Simulation summary

* hexagonal AgHgAl2O4 in #187: DFT (LDA) unit cell volume 89.89 Å³, number of formula units Z 1
* monoclinic CaO2 (calcium dioxide) in #15: DFT (r2SCAN) unit cell volume (12 atoms) 151.8 Å³
* monoclinic NaMgCd3P3 in #8: DFT (r2SCAN) unit cell volume 358.7 Å³, number of atoms in the cell 16
* tetragonal HfTi3Ga4Sb4 in #107: r2SCAN+rVV10 unit cell volume 468.9 Å³, number of formula units Z 2, volume per atom 19.54 Å³
* triclinic Ge3Br4Cl2 in #2: r2SCAN+rVV10 unit cell volume 263.4 Å³, number of atoms in the cell 9
* ScAlN2 in P4/mmm: PET-OMAD-S+D3(BJ) (machine-learned potential) unit cell volume (4 atoms) 38.68 Å³
* NiTi in P31m: DFT-PBEsol unit cell volume 234.8 Å³, number of formula units Z 9
* rhombohedral Hf2B in #166: DFT (r2SCAN) unit cell volume (hexagonal axes, 18 atoms) 291.4 Å³
* triclinic Sr16V12O39 in #1: DFT (r2SCAN) unit cell volume (Z = 1) 830.1 Å³
* trigonal SrInGeH in #156: DFT (LDA) unit cell volume (Z = 1) 80.92 Å³
* rhombohedral AlInO3 in #161: DFT-PBEsol unit cell volume (hexagonal axes) 306.4 Å³, number of formula units Z 6
* anatase (titanium(IV) oxide): PET-MAD-S 1.6 (machine-learned potential) unit cell volume (12 atoms) 136.0 Å³
* orthorhombic InS in Pnnm: WC unit cell volume 183.8 Å³, number of formula units Z 4
* rhombohedral CdSiO3 (cadmium metasilicate) in #167: rSCAN unit cell volume (hexagonal axes, 30 atoms) 275.6 Å³
* tetragonal Ni4PtCu4 in #139: DFT (r2SCAN) unit cell volume 206.6 Å³, number of formula units Z 2, volume per atom 11.48 Å³
* La2Pd3AuP4 in P-4m2: DFT (r2SCAN) unit cell volume (10 atoms) 184.5 Å³
* cubic Te (tellurium) in #221: PET-OMat-S (machine-learned potential) unit cell volume (1 atom) 32.86 Å³
* YGa3 in Pm-3m: DFT (LDA) unit cell volume (Z = 1) 71.97 Å³, volume per atom 17.99 Å³
* orthorhombic Sr2Zn2Al in #71: DFT-PBEsol unit cell volume 254.6 Å³, number of formula units Z 2
* Ni31Ge6Si6 in P321: DFT (r2SCAN) unit cell volume 473.9 Å³, number of atoms in the cell 43, volume per atom 11.02 Å³
* monoclinic MnSn2I6 in #12: optB88-vdW unit cell volume (Z = 2) 645.5 Å³
* orthorhombic Mg3Pt2Cu in #65: DFT (r2SCAN) unit cell volume (Z = 2) 184.9 Å³
* tetragonal Cs2CdTiO4 in #82: DFT (r2SCAN) unit cell volume (Z = 2) 325.3 Å³
* cubic Ni2CoGa in #216: OFR2 unit cell volume 177.2 Å³, number of atoms in the cell 16
* LiNbO3-type lithium metatantalate: PET-MAD-S 1.6 (machine-learned potential) unit cell volume (hexagonal axes) 314.2 Å³, number of formula units Z 6, volume per atom 10.47 Å³
* Fe3C-type Pt3Si: DFT-PBEsol unit cell volume 233.6 Å³, number of atoms in the cell 16
* tetragonal Ni6Ge2P in #139: DFT (r2SCAN) unit cell volume (Z = 2) 228.2 Å³
* tetragonal Ni8Li in #139: MACE-MPA-0 (machine-learned potential) unit cell volume (18 atoms) 197.5 Å³
* monoclinic MnFeF6 in #12: r2SCAN+U unit cell volume (Z = 4) 557.4 Å³
* BaCa3Ti4O12 in I4mm: r2SCAN+rVV10 unit cell volume (40 atoms) 477.6 Å³
* orthorhombic Co2Ni2AsP in #74: r2SCAN+rVV10 unit cell volume (24 atoms) 275.3 Å³, volume per atom 11.47 Å³
* tetragonal HfPtO4 in #109: MACE-MPA-0 (machine-learned potential) unit cell volume (Z = 4) 288.9 Å³